Calculated properties

compound, space group, system, functional, remark, result
Zr6Sn2Si, P-62m, -, DFT-r2SCAN, -, hyperbolic bandwidth 0.00 eV; average interband ε₂ between 800 and 2500 nm 32
Sr4CaTe5, I4/mmm, holes, HSE06+SOC, -, maximum S²σ/τ at 300 K 5.0 ×10¹⁰ W/(m K² s); maximum S²σ/τ at 600 K 12 ×10¹⁰ W/(m K² s); maximum S²σ/τ at 900 K 20 ×10¹⁰ W/(m K² s)
BeCu3O4, P-43m, -, DFT-r2SCAN, -, mean atomic volume 9.8 Å³/atom
IrPtNi2Al4, R-3m, -, DFT-PBEsol, -, incompressibility 195 GPa
amorphous Zn63Ga20In17 oxide, -, -, DFT-r2SCAN, a learned potential made the glass, static dielectric constant 12.448
Na3Ni2FeO6, C2/m, -, r²SCAN+U, -, hull distance 11 meV atom⁻¹; density 4.63 g/cc
Sc6NiPd5, Immm, -, DFT-r2SCAN, -, average Sc Bader charge 1.58 e; average Ni Bader charge -1.43 e; average Pd Bader charge -1.61 e
C22H28MnN6O10S2, P-1, -, r²SCAN+rVV10, -, principal EFG component Vzz at the Mn site -2.63 ×10²¹ V/m²; asymmetry parameter of the electric field gradient at Mn 0.77; magnitude of the Mn quadrupole coupling constant 21.0 MHz; maximum manganese nuclear quadrupole resonance (NQR) frequency 5.76 MHz; principal EFG component Vzz at the S site -21.8 ×10²¹ V/m²; asymmetry parameter of the electric field gradient at S 0.86
SiSO4, P21, -, r²SCAN+rVV10, -, magnetization M 0.00 μB/atom
Ga3PAsSb, P3m1, -, DFT-r2SCAN, -, density 5.068 g/cc; nearest-neighbor distance averaged over all atoms 2.439 Å; cell length a 4.068 Å; c-axis length 9.987 Å; mean Ga-site bond distance (CN = 4) 2.495 Å
RbNdSe2, R-3m, -, r²SCAN+rVV10, -, electron density-of-states effective mass 1.3 mₑ; NC (300 K) 3.8e+19 per cm³; energy offset of the second conduction band from the first 2.27 eV; effective mass of a hole (m*h) 0.75 mₑ; density of states effective mass of holes 1.5 mₑ; 300 K effective density of valence-band states NV 4.4e+19 per cm³
C16H12NiO12, P-1, -, DFT-HSE06, -, calculated band gap 2.86 eV
LaCu2Ga5, Immm, -, DFT-r2SCAN, -, nearest-neighbour bond length d(Cu–Ga) 2.38 Å; nearest-neighbour bond length d(La–Cu) 3.25 Å
CoC2O4·2H2O, C2/c, -, r²SCAN+U+rVV10, -, stiffness coefficient c11 22.0 GPa; stiffness coefficient c12 13.8 GPa; stiffness coefficient c13 16.9 GPa; stiffness coefficient c22 178 GPa; stiffness coefficient c23 33.5 GPa; stiffness coefficient c33 109 GPa
2H-molybdenum disulfide, P63/mmc, N-on-S substitution neighboring an O-on-S substitution, DFT-HSE06, -, net spin moment at charge -1 0 μ_B
Sr2PaCl8, C2/m, -, r²SCAN+rVV10 shifted to the HSE06 gap, -, static refractive index n(0) 1.69; high-frequency dielectric constant 2.87; RI at 589 nm 1.71; double refraction at long wavelengths 0.044; Δn at 589 nm 0.048; νd 48
Mg2Zn3SeS4, I-4m2, -, r²SCAN+rVV10, -, density 3.54 g/cc; signed distance to the hull of all other phases (positive above) 39 meV atom⁻¹; atomization energy per atom 3.56 eV atom⁻¹
Ti2Nb2C3, C2/m, -, DFT-r2SCAN, -, average vibrational frequency of the titanium atoms 293 cm-1; average vibrational frequency of the niobium atoms 214 cm-1; average vibrational frequency of the carbon atoms 592 cm-1
TaW, Fd-3m, calculated at 600 K, DFT-r2SCAN, "metallic, and in good metals electrons carry most of the heat; by r2SCAN, their part is 100 W/(m K) at 300 K; the lattice part leaves out scattering by electrons, so may be too high", lattice thermal conductivity 45 W/m·K; monoisotopic lattice thermal conductivity 47 W/m·K; phonon thermal conductivity for a grain size of 100 nm 27 W/m·K; phonon thermal diffusivity 18 mm²/s; isochoric volumetric heat capacity 2.44 MJ/(m³ K); heat-capacity-weighted mean anharmonic linewidth relative to frequency (%) 0.23
ZrPtZn3, P21/m, -, DFT-r2SCAN, -, mean atomic volume 15.7 Å³/atom
KSmS2(0001) grown on Ag2BaGeS4(100), -, -, r²SCAN+rVV10 with HSE06 band edges, 4f levels left out, barrier height for holes going from KSmS2 to Ag2BaGeS4 1.34 eV; barrier height for electrons going from Ag2BaGeS4 to KSmS2 2.80 eV
Ti6Al7, R-3m, -, DFT-r2SCAN, -, G 97.1 GPa; elastic modulus (E) 227 GPa; Poisson's coefficient ν 0.17; density 3.79 g/cc; hydrostatic bulk modulus 115 GPa; universal elastic anisotropy (AU) 0.06
Ni4RhGa, P-1, -, DFT-r2SCAN, -, saturation magnetisation μ_0M_s 0.40 T; spin polarisation at the Fermi level -54 %
aluminum chloride, C2/m, -, r²SCAN+rVV10, -, G 14 GPa; elastic modulus (E) 36 GPa